Simulation summary

NaLi2Cu2S3 [R-3m]
functional: r2SCAN, for the best-conducting or the mean polarisation
energy of the lowest plasmon for the best-conducting or the mean polarisation: 1.88 eV